| Crystal | Space group | System | Functional | Remark | Result |
|---|---|---|---|---|---|
| tetragonal Ti$_{2}$Mn$_{2}$Fe$_{2}$GeSi | P$\bar{4}$m2, tetragonal | - | DFT (r2SCAN) | - | energy of formation -0.31 eV/atom |
| orthorhombic NaAl(CO$_{3}$)(OH)$_{2}$ | Imma, orthorhombic | holes | HSE06 + spin-orbit coupling | The holes are so heavy that they may hop rather than move in bands, which the calculation assumes | Seebeck coefficient at 300 K (doping 1e+18 per cm³) 761 μV/K; Seebeck coefficient at 300 K (doping 1e+19 per cm³) 563 μV/K; Seebeck coefficient at 300 K (doping 1e+20 per cm³) 365 μV/K; Seebeck coefficient at 300 K (doping 1e+21 per cm³) 170 μV/K |
| monoclinic ScTaO$_{4}$ | P2$_{1}$, monoclinic | - | GW (G0W0 from PBE) | - | computed smallest direct gap 4.656 eV |
| ScZn4Ga2 | Cmmm | - | DFT (r2SCAN) | - | interband ε2 (3 eV) 21; interband ε2 (5 eV) 6.1 |
| monoclinic Ag$_{2}$HgSiSe$_{3}$S | Cm, monoclinic | - | hybrid DFT (HSE06) | - | computed band gap 1.22 eV |
| wurtzite BeO | - | vacancy–Li complex (V$_\text{O}$–Li$_\text{Be}$) | DFT (r2SCAN) | - | binding energy (positive if they attract) (Li_Be(-1) + v_O(+2) → Li_Be–v_O(+1)) 1.79 eV; binding energy (positive if they attract) (Li_Be(-1) + v_O(+1) → Li_Be–v_O(0)) 1.20 eV; binding energy (positive if they attract) (Li_Be(-1) + v_O(0) → Li_Be–v_O(-1)) 0.31 eV |
| Ti2VO4 | Fdd2 | at 300 K | r²SCAN+U | - | median free path (heat carriers) 40 nm; median speed (heat carriers) 4.0 km/s; median lifetime (heat carriers) 8.8 ps |
| hexagonal BaLaZn$_{4}$ | P6/mmm, hexagonal | - | DFT (r2SCAN) | - | quadrupole coupling size (La) 62.2 MHz; highest NQR line (La) 13.3 MHz; field gradient Vzz (Zn) 6.09 ×10²¹ V/m²; field gradient's asymmetry (Zn) 0.00; quadrupole coupling size (Zn) 18.0 MHz; highest NQR line (Zn) 5.39 MHz |
| monoclinic CsZnCrTe$_{3}$ | P2$_{1}$/m, monoclinic | - | r²SCAN+rVV10 shifted to the HSE06 gap | - | refractive index at long wavelengths 2.87; electronic permittivity 8.24; refractive index at 589 nm 3.00; birefringence at long wavelengths 0.382; birefringence at 589 nm 0.685; onset of direct absorption at 1 per μm 1.13 eV |
| cubic Hf$_{3}$P$_{4}$ | I$\bar{4}$3d, cubic | (611)-oriented surface | DFT (r2SCAN) | - | surface energy 1.13 J/m2 |
| triclinic C$_{2}$H$_{9}$AsN$_{4}$O$_{4}$S | P$\bar{1}$, triclinic | - | r²SCAN+rVV10 | - | energy of formation -0.60 eV/atom |
| Ba2CuRhO6 | C2/m | - | DFT (r2SCAN) | - | electrons per atom (filled shells, O 2p) 5.0; band centre from the Fermi level (filled shells, O 2p) -2.82 eV |
| orthorhombic Mg$_{2}$NiIrGe$_{2}$ | Ibam, orthorhombic | - | DFT (r2SCAN) | - | field gradient Vzz (Mg) -1.47 ×10²¹ V/m²; field gradient's asymmetry (Mg) 0.09; quadrupole coupling size (Mg) 7.10 MHz; highest NQR line (Mg) 2.13 MHz; field gradient Vzz (Ni) -1.40 ×10²¹ V/m²; field gradient's asymmetry (Ni) 0.86 |
| hexagonal CsPuO$_{2}$(CO$_{3}$) | P6$_{3}$/mmc, hexagonal | - | r²SCAN+U | - | largest spin moment within a sphere 2.45 μB |
| rhombohedral Cu$_{3}$TaS$_{3}$Te | R3m, rhombohedral | +3.38% shear strain between [0001] and [1-100] | PET-MAD-S 1.6 (machine-learned potential) | without LO-TO splitting | top optical phonon 417 cm-1 |
| tetragonal La$_{2}$Rh$_{4}$Ga$_{3}$Al | P$\bar{4}$m2, tetragonal | - | DFT (r2SCAN) | - | states at the Fermi level 0.45 per eV per atom |